First-principles data

[DFT-r2SCAN] calcium palladium silicide (CaPd4Si3) (P4/mmm) (remark: metallic, and in good metals electrons carry most of the heat): bulk over shear modulus = 3.17, longitudinal sound speed = 5.25 km/s, transverse sound speed = 2.47 km/s, mean sound speed = 2.78 km/s, Debye temperature = 325 K, minimum lattice thermal conductivity = 0.87 W/(m K)
[DFT-HSE06] MgScO(BO3) (Pnma): computed band gap = 6.42 eV
[r2SCAN+rVV10] nickel manganese iron sulfide (NiMnFeS3) (P2_1/m): field gradient Vzz (Ni) = 3.84 ×10²¹ V/m², field gradient's asymmetry (Ni) = 0.67, quadrupole coupling size (Ni) = 15.1 MHz, highest NQR line (Ni) = 8.06 MHz, field gradient Vzz (Mn) = 1.66 ×10²¹ V/m², field gradient's asymmetry (Mn) = 0.19
[r2SCAN+rVV10] P4/nmm SnO(001) on P-4m2 InGaAs2(001) [zincblende (100)]: work of separation = 0.277 J/m², shortest distance across = 3.37 Å, interface dipole = -0.435 eV
[DFT-r2SCAN] Ho3Os intermetallic (Pnma) (remark: metallic, and in good metals electrons carry most of the heat): bulk over shear modulus = 2.17, longitudinal sound speed = 3.23 km/s, transverse sound speed = 1.72 km/s, mean sound speed = 1.93 km/s, Debye temperature = 194 K, minimum lattice thermal conductivity = 0.43 W/(m K)
[r2SCAN+rVV10] (1 1 1)-oriented Ba3I2Si surface (Fddd), outermost layer Ba, subsurface I, from the bulk band edges: surface electron affinity = 2.22 eV
[revTPSS] erbium (P6_3/mmc): isotropic shear modulus = 31.9 GPa, isotropic Young's modulus = 77.8 GPa, isotropic Poisson's ratio = 0.221, elastic constant C11 = 88.7 GPa, elastic constant C12 = 25.6 GPa, elastic constant C13 = 23.6 GPa [measured: shear modulus = 28.3 GPa (hcp, 300 K), Young's modulus = 69.9 GPa (hcp, 300 K), Poisson's ratio = 0.237 (298 K), C11 = 86.3 GPa (hcp, single crystal, 298 K, adiabatic), C12 = 30.5 GPa (hcp, single crystal, 298 K, adiabatic), C13 = 22.6 GPa (single crystal)]
[HSE06 + spin-orbit coupling] rubidium palladium carbide (Rb2PdC2) (P-3m1), free carriers (electrons): Seebeck coefficient at 600 K (doping 1e+18 per cm³) = -604 μV/K, Seebeck coefficient at 600 K (doping 1e+19 per cm³) = -407 μV/K, Seebeck coefficient at 600 K (doping 1e+20 per cm³) = -216 μV/K, Seebeck coefficient at 600 K (doping 1e+21 per cm³) = -69 μV/K